[Boltzmann equation in r2SCAN+U] Zn3Cr3O8 [R-3m]: share of the lattice thermal conductivity that is tunnelling between modes at 300 K by the Boltzmann equation in r2SCAN+U = 3.00 %, mean width of the phonons, as a share of their frequency, at 300 K by the Boltzmann equation in r2SCAN+U = 1.50 %